DFT results

Crystal	Symmetry	System	Functional	Remark	Result	expt.
Sr$_{3}$CaRh	C222$_{1}$	-	r2SCAN+rVV10	-	calculated band gap 0.00 eV	-
Ag$_{2}$SiS$_{3}$	Cc	-	HISS	-	calculated band gap 3.11 eV	-
Ga2TeSe2	Cc	-	r2SCAN + spin-orbit coupling	-	undoped carriers of each sign (900 K) 4.8e+15 per cm³	-
Rb$_{2}$NaTcF$_{6}$	I4/mmm	-	DFT (r2SCAN)	-	formation energy -2.77 eV per atom	-
Fe$_{4}$GaAl$_{5}$	Pmmm	-	DFT (r2SCAN)	-	bulk modulus 113 GPa	-
Na3Mn2TiSe6	C2/m	-	DFT (r2SCAN)	-	formation energy -1.17 eV per atom	-
cobalt gallate (CoGa$_{2}$O$_{4}$)	P4$_{1}$22	-	r2SCAN+U	-	energy above hull 14 meV/atom; density 6.07 g/cm³	-
AgHg2GaS4	I-42m	S vacancy, in the growth that favours it most	r2SCAN with HSE06 band edges	further charges may be stable	formation energy with Fermi level in mid gap 0.94 eV	-
calcium indate (CaIn$_{2}$O$_{4}$)	Fd$\bar{3}$m	(311) facet, top layer half a layer of In, then 3 O, from the bulk band edges	hybrid DFT (HSE06)	-	surface electron affinity 2.88 eV	-
Sc$_{2}$Mg$_{2}$AgAu$_{2}$Zn	P$\bar{4}$m2	-	DFT (r2SCAN)	-	interband ε2 (0.5 eV) 93; interband ε2 (0.75 eV) 48; interband ε2 (1 eV) 34; interband ε2 (1.25 eV) 18; interband ε2 (1.5 eV) 11; interband ε2 (2 eV) 7.7	-
beta-indium sulfide	-	-	r2SCAN shifted to the HSE06 gap	-	calculated onset above band gap 0.65 eV; onset of direct absorption at 10 per μm 3.24 eV; direct absorption at 589 nm 0.34 per μm; efficiency of an ideal solar cell 0.5 μm thick by direct absorption 12.5 %	-
BaRhAl$_{6}$	P4/mmm	neutral rhodium vacancy (VRh), 32-atom cell, μ$_{i}$ = μ$_{i}$(pure element)	PET-MAD-S 1.6 (machine-learned potential)	-	formation energy 3.55 eV	-
SnAs$_{2}$Te$_{4}$	R$\bar{3}$m	-	r2SCAN+rVV10	-	field gradient Vzz (Sn) 0.008 ×10²¹ V/m²; field gradient's asymmetry (Sn) 0.00; field gradient Vzz (As) -1.00 ×10²¹ V/m²; field gradient's asymmetry (As) 0.00; quadrupole coupling size (As) 7.54 MHz; highest NQR line (As) 3.77 MHz	-
Li$_{2}$Mg$_{3}$GeSi	R3m	-	DFT (r2SCAN)	-	electron mass (in the ab plane) 0.28 m_e; electron mass (along c) 0.33 m_e	-
Al4CO4	Cmc21	+1.5% uniaxial strain along [001]	DFT (LDA)	doubtful	hole mass (harmonic mean over directions) 5.510 m_e	-
RhSiTe	P2$_{1}$/c	-	GW (G0W0 from r2SCAN)	-	quasiparticle weight at valence top 0.76; quasiparticle weight at conduction bottom 0.76	-
tin diselenide (SnSe$_{2}$)	R$\bar{3}$m	-	r2SCAN and r2SCAN+rVV10	-	static dielectric constant 15.1	SnSe2 (P-3m1): static permittivity = 10 (along c, infrared reflectivity)
Cs$_{8}$Ga$_{11}$	R$\bar{3}$c	-	DFT (r2SCAN)	-	electrons outside the atoms per formula unit 0.31	-
Mg$_{2}$Ga$_{2}$Se$_{5}$	P$\bar{3}$m1	-	r2SCAN+rVV10	-	elastic constant (C11) 98.8 GPa; elastic constant (C12) 36.5 GPa; elastic constant (C13) 15.0 GPa; elastic constant (C33) 55.9 GPa; elastic constant (C44) 14.5 GPa; elastic constant (C14) 1.6 GPa	-
SrAgSCl	P4/nmm	-	DFT (LDA)	-	hole mass (harmonic mean over directions) 0.777 m_e	-
CaMgPd$_{2}$Ge$_{2}$	P$\bar{3}$m1	-	DFT (r2SCAN)	-	unscreened plasma energy of free electrons 5.58 eV; least unscreened plasma energy over polarisations 2.88 eV; lowest plasmon 14.69 eV; plasmonic quality −ε1/ε2 at 633 nm 0.68; sunlight absorbed by an opaque piece 37 %; daylight through a 10 nm film 48 %	-
PSe	C2/m	-	r2SCAN+rVV10 shifted to the HSE06 gap	-	calculated onset above band gap 0.72 eV; onset of direct absorption at 10 per μm 2.92 eV; direct absorption at 589 nm 0.86 per μm; efficiency of an ideal solar cell 0.5 μm thick by direct absorption 15.4 %	-
SrYAgS$_{3}$	C2/m	-	r2SCAN + spin-orbit coupling	-	undoped Seebeck coefficient (600 K) -212 μV/K; undoped Seebeck coefficient (900 K) -186 μV/K	-
Sr$_{2}$CoFeO$_{6}$	Cmmm	-	r2SCAN+U	-	resistivity times mean free path along worst axis 38.9 ×10⁻¹⁶ Ω m²; spin polarisation of current 98 %	-
a-Al$_{0.4}$O$_{0.6}$	-	zinc-for-aluminum substitution (ZnAl), site average, E$_{F}$ = 0 at the VBM, chemical potentials from bulk hcp Zn and fcc Al	DFT (r2SCAN)	the same calculation in HSE06 failed its lab check; a learned potential made the glass	formation energy (charge 0) 5.90 eV; formation energy (charge -1) 6.23 eV	-
KMn(SO$_{4}$)$_{2}$	P$\bar{1}$	-	r2SCAN+U	-	volume 13.7 Å³ per atom	-
InGa2Al5P8	Pm	neutral P vacancy (site 6 of 8), 32-atom cell, from the pure elements	WC	doubtful: it includes the strain energy of another functional's geometry	formation energy 4.09 eV	-
Nb5Ge3	I4/mcm	-	DFT (r2SCAN)	-	states at the Fermi level per eV per atom of its element (Nb 4d) 0.60; states at the Fermi level per eV per atom of its element (Ge 4s) 0.012; states at the Fermi level per eV per atom of its element (Ge 4p) 0.11	-
BaCaLa$_{2}$Se$_{4}$	P2/m	-	r2SCAN+rVV10	-	nearest neighbours (La–Se) 3.00 Å; nearest neighbours (Ca–Se) 3.04 Å; nearest neighbours (Ba–Se) 3.16 Å	-
TiPtCuGa	F$\bar{4}$3m	-	DFT (r2SCAN)	-	interband ε2 (0.5 eV) 0.04; interband ε2 (0.75 eV) 0.08; interband ε2 (1 eV) 6.4; interband ε2 (1.25 eV) 48; interband ε2 (1.5 eV) 43; interband ε2 (2 eV) 19	-
Fe3Si	Fm-3m	-0.8% uniaxial strain along [001]	PET-OMat-S (machine-learned potential)	-	lowest optical phonon at the zone centre (negative if imaginary) 250.6 cm⁻¹	-
BeW$_{6}$O$_{12}$	P1	-	DFT (r2SCAN)	-	formation energy -2.10 eV per atom	-